With DFT-r2SCAN, we obtain for intermetallic CeNi4Ga in No. 65 a magnetic moment of 0.00 μB per formula unit. Calculations on GdV2O4 (gadolinium vanadium oxide) in No. 5 with r2SCAN+U yield a magnetic moment per formula unit of 0.00 μB. Calculations on W3Mn in Fm-3m with r2SCAN+rVV10 yield a total magnetic moment of 1.78 μB per formula unit. Calculations on Rb2CdPdCl6 (rubidium cadmium palladium chloride) in No. 225 with r2SCAN+rVV10 yield a net moment per formula unit of 0.00 μB. With DFT-r2SCAN, we obtain for Zn2Sc3In5Sn2O18 in No. 2 a net magnetic moment of 0.00 μB/formula unit. With DFT-r2SCAN, we obtain for CaAg2WS4 (calcium silver tungsten sulfide) in No. 1 a magnetic moment of 0.00 μB/formula unit. With r2SCAN+rVV10, we obtain for SnIrTeSe6 in P312 a magnetic moment of 0.00 μB/formula unit. Calculations on Cs2Cu3ZrF12 (cesium copper zirconium fluoride) in No. 166 with DFT-r2SCAN yield a magnetic moment of 1.00 μB per formula unit. With r2SCAN+rVV10, we obtain for CdSb2S4 in No. 12 a total spin moment of 0.00 μB per formula unit. With DFT-r2SCAN, we obtain for AuBi2I (gold bismuth iodide) in No. 166 a magnetic moment of 0.00 μB per formula unit. Calculations on SrLa3Ta2V2O12 in No. 1 with DFT-r2SCAN yield a net magnetic moment per formula unit of 0.00 μB. With r2SCAN+U, we obtain for Ra4LuMn3O12 (radium lutetium manganese oxide) in No. 166 a total magnetic moment of 8.01 μB/formula unit. Calculations on Re3As7 in Im-3m with DFT-PBEsol yield a total magnetic moment of 0.00 μB per formula unit. With DFT-HSE06, we obtain for K3Mn2Cl7 (potassium manganese chloride) in No. 139 (remark: other calculations of this phase find no net moment) a total spin moment per formula unit of 10.00 μB. With DFT (LDA), we obtain for CrNbO3 (chromium niobium oxide) in No. 167 (remark: another spin order may be lower) a magnetic moment of 4.55 μB per formula unit. Calculations on LiCu3HfS4 in P-43m with r2SCAN+rVV10 yield a total magnetic moment of 0.00 μB per formula unit.